Computed values

formula	symmetry	functional	result
VRe2	I4/mmm	DFT-r2SCAN	formation energy per atom -0.25 eV/atom
Mo₁₂Ge₃Si	Pmmm, #47	DFT-r2SCAN	first-neighbor distance r(Mo–Mo) 2.44 Å; Mo–Si nearest-neighbor distance 2.73 Å; Mo–Ge nearest-neighbor distance 2.75 Å